Computed values

## NaLa₂C₃O₉F [P6̄m2, #187]
r2SCAN results
elastic constant (C11): 177 GPa
elastic constant (C12): 85.7 GPa
elastic constant (C13): 50.3 GPa
elastic constant (C33): 161 GPa
elastic constant (C44): 24.5 GPa

## C₁₂H₁₇AlK₄O₁₈ [P1̄, #2]
r²SCAN+rVV10 results
electron density of states mass: 9.3 m_e
effective density of conduction states at 300 K: 7.1e+20 per cm³
distance to the next conduction band: 0.04 eV
hole mass: 5.4 m_e
hole density of states mass: 5.9 m_e
effective density of valence states at 300 K: 3.6e+20 per cm³

## Sr6MgAl2 [Immm]
r2SCAN results
elastic constant (C44): 11.9 GPa
elastic constant (C55): 12.5 GPa
elastic constant (C66): 14.8 GPa

## CoSr₂F₆ [P2₁/c, #14]
r²SCAN+U and HSE06 results
highest polar longitudinal frequency: 485 cm-1